First-principles data

r2SCAN+SOC run on suredaite (SnPbS₃) finished: valence spin splitting = 0.00 meV, valence spin splitting coefficient α = 0.00 eV Å, conduction spin splitting = 0.00 meV, conduction spin splitting coefficient α = 0.00 eV Å
r2SCAN+SOC run on Hf₂ZnNa₂Se₆ [C2/m] finished: valence spin splitting = 0.00 meV, valence spin splitting coefficient α = 0.00 eV Å, conduction spin splitting = 0.00 meV, conduction spin splitting coefficient α = 0.00 eV Å